{"formula": "RaMoF5", "sg": "P212121, no. 19", "xc": "r2SCAN+U", "⟨V_Bader⟩(Ra) [Å3]": 27.1, "⟨V_Bader⟩(Mo) [Å3]": 12.5, "⟨V_Bader⟩(F) [Å3]": 14.2}
{"formula": "MgPt3O6", "sg": "Cmmm", "case": "C on O's site, site 8p at 0.21 0.37 0, in equilibrium with the phases into which the crystal would decompose", "xc": "r2SCAN with HSE06 band edges", "remark": "further charges may be stable", "ΔEf(q = 0) with the Fermi energy at the VBM [eV]": 4.81}
{"formula": "Tl2CeBr5", "sg": "Pnma, no. 62", "case": "Tl 4f photoelectron line, reference: thallium, in space group 194", "xc": "r²SCAN", "EB referred to the valence-band maximum (VBM) [eV]": 118.40, "binding energy shift ΔEB [eV]": 0.60, "ΔBE (initial-state contribution) [eV]": -1.02, "screening correction to the initial-state core-level shift [eV]": 1.62}
{"formula": "Fm-3m Mg2Si(110) on Fm-3m NaI(100), fit 3", "xc": "r2SCAN+rVV10", "work of interfacial separation [J/m^2]": 0.265, "minimum atom–atom distance between film and substrate [angstrom]": 3.16, "interface dipole [eV]": 0.716}
{"formula": "Nd10S19", "sg": "P42/n", "case": "Nd vacancy, site 8g at 0.06 0.15 0.9, in the growth that favours it most", "xc": "r2SCAN with HSE06 band edges", "formation energy with the Fermi level at midgap [eV]": 2.08}
{"formula": "Au2Sn3", "sg": "R-3c, no. 167", "case": "(10-11)-oriented surface, 5.9 Å film", "xc": "LDA", "near-Fermi-level density of states (DOS, window half-width ≈ 0.2 eV) [states/eV per atom]": 0.503}
{"formula": "rhombohedral KLaTe2 (0001)/palmierite-type Sr3V2O8 (0001)", "xc": "r2SCAN+rVV10", "work of interfacial separation [J/m^2]": 0.72, "minimum atom–atom distance between film and substrate [angstrom]": 2.50, "interface dipole [eV]": -0.48}
{"formula": "W2Si3P6Se", "sg": "P3m1, no. 156", "xc": "rev-vdW-DF2", "volume per atom [Å3/atom]": 19}